Simulation summary

## Ca3GeN3 in R-3
r²SCAN results
maximum polar LO phonon wavenumber: 681 cm^-1

## 2H-copper indium oxide
r²SCAN results
maximum polar LO phonon wavenumber: 715 cm^-1

## orthorhombic YMnGaO$_{5}$ in Pbam
r2SCAN+U and HSE06 results
maximum polar LO phonon wavenumber: 786 cm^-1

## Ag2CdSiTe3S in Cm
r2SCAN and r2SCAN+rVV10 results
maximum polar LO phonon wavenumber: 481 cm^-1

## Tm2CuB4O10 in P21/c
r2SCAN and HSE06 results
maximum polar LO phonon wavenumber: 1303 cm^-1

## monoclinic Ba$_{6}$Te$_{5}$S in C2/m
r2SCAN and r2SCAN+rVV10 results
maximum polar LO phonon wavenumber: 175 cm^-1

## ZnNiPtO4 in Imma
r2SCAN+U and HSE06 results
maximum polar LO phonon wavenumber: 675 cm^-1

## monoclinic BaMnV$_{2}$O$_{8}$ in C2/m
r2SCAN+U and HSE06 results
maximum polar LO phonon wavenumber: 984 cm^-1

## triclinic K$_{2}$Mg(H$_{2}$P$_{2}$O$_{7}$)$_{2}$·2H$_{2}$O in P$\bar{1}$
r²SCAN results
maximum polar LO phonon wavenumber: 3477 cm^-1

## B8 barium oxide
r²SCAN results
maximum polar LO phonon wavenumber: 427 cm^-1
experiment: BaO (cubic, Fm-3m): zone-centre LO phonon 425 cm⁻¹

## LuMoO4Br in P-1
r²SCAN results
maximum polar LO phonon wavenumber: 981 cm^-1

## monoclinic Ag$_{2}$P$_{2}$O$_{7}$ in C2/c
r2SCAN and HSE06 results
maximum polar LO phonon wavenumber: 1208 cm^-1

## monoclinic AuO in P2$_{1}$/c
r²SCAN results
maximum polar LO phonon wavenumber: 666 cm^-1

## rhombohedral Bi$_{2}$MgHfO$_{6}$ in R3
r²SCAN results
maximum polar LO phonon wavenumber: 697 cm^-1

## monoclinic Sr$_{2}$P$_{2}$S$_{6}$ in P2$_{1}$/c
r²SCAN results
maximum polar LO phonon wavenumber: 626 cm^-1

## Bi2ZnPtO6 in P21/c
r²SCAN results
maximum polar LO phonon wavenumber: 607 cm^-1